Simulation summary

We ran HSEsol on La1 Pt1 Sn1 [P-6m2] (-2.4% biaxial strain in the (11-20) plane) and found that its lowest optical phonon at the zone centre (negative if imaginary) is 89.19 cm⁻¹.

When P-3m1 TiTe2(0001) on F-43m YPtSb(110) is calculated with r²SCAN+rVV10 (remark: this method failed a lab check: work of separation), the work of separation is 0.916 J/m².

When Ag3In2(AsO4)3 [C2/c] is calculated with r2SCAN meta-GGA, the electrons per atom (filled shells, Ag 4d) is 9.9, the band centre from the valence band top (filled shells, Ag 4d) is -1.63 eV, the electrons per atom (filled shells, In 5s) is 0.5, the band centre from the valence band top (filled shells, In 5s) is -7.11 eV, the electrons per atom (filled shells, In 5p) is 0.7 and the band centre from the valence band top (filled shells, In 5p) is -5.46 eV.

When yavapaiite-type BaGeP2O8 [C2/m] is calculated with DFT (PBEsol) (remark: without LO-TO splitting), the top optical phonon is 1154 cm-1.